DFT results

Rb₂ThF₆ (space group No. 189), O_F, Wyck. 3f, x/a = 0.22, y/b = 0, z/c = 0 | r²SCAN with HSE06 band edges | ZPL (e⁻ capture at q = 0): 4.82 eV | Franck–Condon shift for electron capture at charge 0: 2.11 eV | average phonon energy for electron capture in charge state 0: 34 meV | lower bound on the Huang–Rhys factor S for electron capture in charge state 0: 61.7 | peak photon energy emitted if electron capture by the 0 charge state is radiative: 2.71 eV